Calculated properties

With hybrid DFT (HSE06), we obtain for La2ZnO4 in P42/ncm a calculated band gap of 3.10 eV.

With r2SCAN+rVV10, we obtain for monolayer PtSe2 on NbN(100) a unrelaxed work of separation of 1.63 J/m², a spacing of 2.65 Å, a work function of the contact of 3.20 eV and a change of vacuum level on adding the sheet of 1.50 eV.

With DFT (r2SCAN), we obtain for NbSn in P63/mmc a net magnetic moment of 0.00 μB/atom.

Calculations on PrB2O4Cl in P-1 (calculated at 600 K) with DFT (r2SCAN) yield a cubic forces at classical thermal displacements percent of harmonic of 18, a four phonon percent of heat carrying phonons scattering of 20 and a tunnelling percent of conductivity of 17.

Calculations on Ir2AuZn3 in Cmmm with hybrid DFT (HSE06) yield a lowest optical phonon at the zone centre (negative if imaginary) of 71.07 cm⁻¹.

With r2SCAN+rVV10, we obtain for YBiO2Br2 in P4mm a formation energy of -2.28 eV/atom.

Calculations on the cubic CaO(100)/TiO2(100) [P42/mnm] interface with r2SCAN+rVV10 with HSE06 band edges yield a valence offset (film less substrate) of 2.22 eV and a conduction offset (film less substrate) of 4.15 eV.

With DFT (r2SCAN), we obtain for Pd6Cu5Ge in Immm a field gradient Vzz (Ge) of -1.57 ×10²¹ V/m², a field gradient's asymmetry (Ge) of 0.67, a quadrupole coupling size (Ge) of 7.44 MHz and a highest NQR line (Ge) of 1.19 MHz.

Calculations on a substitutional N impurity at the O site in Mg3ZnO4 in Cm (at (0.3, 0, 0.3), Wyckoff 2a) with r2SCAN with HSE06 band edges yield a transition level above valence band (0/-1) of 2.53 eV and a transition level below conduction band (0/-1) of 1.79 eV.

Calculations on Sb substituting for Zr (6-fold site) in hexagonal ZrO in P-62m (16.7% Sb) with MN12-L yield a density of states within about 0.4 eV of the Fermi level of 0.256 states/eV per atom.

Calculations on CsRbMoSeS2 in C2/m with r2SCAN+rVV10 yield an electrons per atom (filled shells, Se 4p) of 4.8, a band centre from the valence band top (filled shells, Se 4p) of -2.80 eV, an electrons per atom (filled shells, S 3p) of 4.7 and a band centre from the valence band top (filled shells, S 3p) of -3.73 eV.

Calculations on MgRhIrGa in F-43m with DFT (r2SCAN) (remark: metallic, and in good metals electrons carry most of the heat) yield a bulk over shear modulus of 1.90, a longitudinal sound speed of 5.31 km/s, a transverse sound speed of 2.95 km/s, a mean sound speed of 3.29 km/s, a Debye temperature of 407 K and a minimum lattice thermal conductivity of 1.1 W/(m K).

With r2SCAN with HSE06 band edges, we obtain for a Mg vacancy in CaMg3SiN4 in I41/a (on the 16f position with (x, y, z) = (0.02, 0.09, 0.06)) a unpaired electrons (charge +4) of 0.00, a unpaired electrons (charge +3) of 1, a unpaired electrons (charge -1) of 1 and a unpaired electrons (charge -2) of 0.00.

Calculations on electrons as charge carriers in Cs2HgF4 in I4/mmm with HSE06+SOC yield a Seebeck coefficient at 600 K (doping 1e+18 per cm³) of -516 μV/K, a Seebeck coefficient at 600 K (doping 1e+19 per cm³) of -320 μV/K, a Seebeck coefficient at 600 K (doping 1e+20 per cm³) of -142 μV/K and a Seebeck coefficient at 600 K (doping 1e+21 per cm³) of -41 μV/K.

With r2SCAN+rVV10, we obtain for C14H16N2O5S in P-1 a volume of 9.4 Å³/atom.

Calculations on Ga3Al2P3Sb2 in Imm2 (-1% equibiaxial strain in (001)) with PET-OMat-S (machine-learned potential) yield a lowest optical phonon at the zone centre (negative if imaginary) of 48.16 cm⁻¹.

Calculations on interstitial H in Mg2Pt3O8 in C2/m with hybrid DFT (HSE06) yield a transition level above valence band (+1/0) of 1.97 eV, a transition level below conduction band (+1/0) of 1.07 eV, a transition level above valence band (0/-1) of 2.52 eV and a transition level below conduction band (0/-1) of 0.52 eV.

With DFT (r2SCAN), we obtain for SrLaIr4 in F-43m a net spin moment (with spin-orbit coupling) of 0.00 μB per formula unit.

With r2SCAN+rVV10, we obtain for Ga2SeS in P-3m1 a net magnetic moment of 0.00 μB/atom.

Calculations on Pt7InAs2 in I4/mmm with DFT (r2SCAN) yield a states at Fermi level with spin-orbit coupling of 0.29 per eV per atom.

With r2SCAN+rVV10, we obtain for Zn4Se3S in R3m a net magnetic moment of 0.00 μB/atom.

With hybrid DFT (HSE06), we obtain for InAg2Sn4 in C2/m (in the PdAg2Sn4 lattice) a calculated band gap of 0.00 eV.

With DFT (r2SCAN), we obtain for TiTaCAs in P63mc a quadrupole coupling size (As) of 33.2 MHz and a highest NQR line (As) of 16.6 MHz.

With hybrid DFT (HSE06), we obtain for SnGeSi2 in I-42d a calculated band gap of 1.05 eV.